Calculated properties

| Compound | Space group | System | Theory | Remark | Volume [Å³/atom] |
|---|---|---|---|---|---|
| FePdS₂ | P6̄m2 | -3% uniaxial strain parallel to [0001] | r2SCAN meta-GGA | doubtful | 15.8 |